tetragonal LaPdCuGe₂ [I4̄m2, tetragonal] by r2SCAN → volume 19 Å³/atom